Calculated properties

We ran HSE06 on tetragonal PbTiO3 (P4mm) and found that its calculated minimum direct band gap is 3.98 eV.

When a native cadmium interstitial in rock-salt CdS (Fm-3m, #225) is calculated with r2SCAN with HSE06 band edges (remark: further charges may be stable), the (+/2+) thermodynamic transition level above the valence band edge is 1.22 eV, the (+/2+) thermodynamic transition level below the conduction band edge is 0.02 eV, the (0/+) thermodynamic transition level above the valence band edge is 1.23 eV and the (0/+) thermodynamic transition level below the conduction band edge is 0.00 eV.

We ran r2SCAN and HSE06 on CaF<sub>6</sub>Ru (R-3, #148) and found that its largest ω<sub>LO</sub> among the polar modes is 677 cm⁻¹.

We ran r²SCAN on ordered Hf<sub>0.5</sub>Ti<sub>0.5</sub>Mn<sub>2</sub> (Cmc2<sub>1</sub>, #36) and found that its crystal density is 8.15 g/cm^3 and its electronic density of states at the Fermi level N(E<sub>F</sub>) is 0.596 per eV per atom.

We ran r²SCAN on IrPt<sub>2</sub>W (I-4m2, #119) and found that its E<sub>f</sub> is -0.24 eV/atom.

We ran r2SCAN with HSE06 band edges on oxygen incorporated on the fluorine sublattice in F<sub>6</sub>SnZn (R-3, #148) and found that its emission FWHM at 300 K for hole capture in charge state -1 is 0.75 eV.

We ran r2SCAN+rVV10 on HgNa<sub>2</sub>Sb<sub>2</sub>Sr (Pmc2<sub>1</sub>, #26) and found that its electron effective mass for density of states calculations is 0.065 mₑ, its effective density of states at the conduction band edge at 300 K is 4.2e+17 cm⁻³, its CB1–CB2 separation is 0.34 eV, its effective mass of a hole (m*<sub>h</sub>) is 0.32 mₑ, its density of states effective mass of holes is 0.93 mₑ and its N<sub>v</sub> at 300 K is 2.3e+19 cm⁻³.

We ran r2SCAN+rVV10 with HSE06 band edges on a film of Pmmn Cu<sub>3</sub>Al(100) on R-3 NiTiO<sub>3</sub>(0001) (remark: this method failed a lab check: a barrier's change between two metals on one substrate) and found that its n-type barrier height is 1.50 eV and its p-type barrier height is 2.66 eV.

We ran HSE06 + SOC on In<sub>4</sub>S<sub>4</sub>Si (Cc, #9) and found that its S<sub>undoped</sub>(600 K) with DOS scattering is 360 μV K⁻¹ and its S<sub>undoped</sub>(900 K) with DOS scattering is 241 μV K⁻¹.

When CuAuTe2 (I-42d) is calculated with r2SCAN+rVV10, the light transmittance τ<sub>v</sub> of a 10 nm layer is 82 %, the energy width ΔE of the hyperbolic window is 0.00 eV and the average imaginary part of the interband relative permittivity (800–2500 nm) is 16.

When IrRu<sub>2</sub>V (P1, #1) is calculated with r²SCAN, the unscreened Drude plasma energy is 4.13 eV, the smallest principal value of unscreened ħω_p is 3.73 eV, the position of the lowest plasmon resonance is 10.73 eV, the absorptance averaged over the solar spectrum in the opaque limit is 31 %, the light transmittance τ<sub>v</sub> of a 10 nm layer is 7 % and the energy width ΔE of the hyperbolic window is 0.00 eV.

We ran r2SCAN+U on the (20-21) surface of 2H-BaNiO3 (P63/mmc) (ending in half a plane of Ni over O, from the bulk band edges) and found that its surface electron affinity (EA) is 3.75 eV.